DFT results

Task: estimate the r2SCAN+rVV10 result for Ba3P2O8 (0001) on K2Te (111).
Answer: work of separation W_sep 0.69 J/m2, minimum interfacial distance 2.87 Å and interface dipole potential -1.13 eV

Q: What does r2SCAN+rVV10 give for TaS2 (0001) on Mg4Nb2O9 (0001) (remark: this method failed a lab check: work of separation)?
A: The work of separation W_sep is 0.451 J/m2.

Task: estimate the r2SCAN+rVV10 result for P213 ZrOS(110) on F-43m InP(110).
Answer: work of separation W_sep 1.34 J/m2, minimum interfacial distance 2.43 Å and interface dipole potential -0.193 eV

Q: What does r2SCAN+rVV10 give for MgCl2 (0001) on Ba3Nb2O8 (0001)?
A: The work of separation W_sep is 0.240 J/m2, the minimum interfacial distance is 3.54 Å and the interface dipole potential is 0.188 eV.

Q: What does r2SCAN+rVV10 give for CuRhO2 (01-12) on PbZrO3 (001)?
A: The work of separation W_sep is 1.91 J/m2, the minimum interfacial distance is 2.09 Å and the interface dipole potential is 1.03 eV.

Task: estimate the r2SCAN+rVV10 result for I4/m XeIF7(001) on Fm-3m SrO(100).
Answer: work of separation W_sep 0.221 J/m2, minimum interfacial distance 2.72 Å and interface dipole potential 2.56 eV

Task: estimate the r2SCAN+rVV10 result for HfSe2 (0001) on ScPdSb (110).
Answer: work of separation W_sep 0.72 J/m2, minimum interfacial distance 2.59 Å and interface dipole potential 1.01 eV

Task: estimate the r2SCAN+rVV10 result for YCuO2 (11-22) on BaSnO3 (110), coincidence cell 3.
Answer: work of separation W_sep 1.74 J/m2, minimum interfacial distance 2.04 Å and interface dipole potential 0.0309 eV

Q: What does r2SCAN+rVV10 give for ZnO (10-10) on ZnP2 (001)?
A: The work of separation W_sep is 1.32 J/m2, the minimum interfacial distance is 1.99 Å and the interface dipole potential is -0.16 eV.

Task: estimate the r2SCAN+rVV10 result for R-3m PdCoO2(0001) on Fm-3m Pd(111), fit 2.
Answer: work of separation W_sep 4.44 J/m2, minimum interfacial distance 2.74 Å and contact potential Vc -0.634 eV

Task: estimate the r2SCAN+rVV10 result for SrF2 (111) on Cs2P3 (111).
Answer: work of separation W_sep 0.25 J/m2, minimum interfacial distance 3.00 Å and interface dipole potential 0.39 eV

Task: estimate the r2SCAN+rVV10 result for BiF3 (100) on InP (111)A, coincidence cell 2.
Answer: work of separation W_sep 0.844 J/m2, minimum interfacial distance 2.15 Å and interface dipole potential 0.230 eV

Task: estimate the r2SCAN+rVV10 result for Pnma YCuS2(101) on P4/nmm TmOI(001).
Answer: work of separation W_sep 0.25 J/m2, minimum interfacial distance 3.18 Å and interface dipole potential 0.49 eV

Q: What does r2SCAN+rVV10 give for AlP (110) on CuGaSe2 (110)?
A: The work of separation W_sep is 1.69 J/m2, the minimum interfacial distance is 2.23 Å and the interface dipole potential is 0.0484 eV.

Task: estimate the r2SCAN+rVV10 result for Bi (01-12) on Nb3Si (100).
Answer: work of separation W_sep 2.16 J/m2, minimum interfacial distance 2.80 Å and contact potential Vc 0.45 eV

Task: estimate the r2SCAN+rVV10 result for Ar (111) on Ta2O5 (100).
Answer: work of separation W_sep 0.15 J/m2, minimum interfacial distance 3.30 Å and interface dipole potential -0.08 eV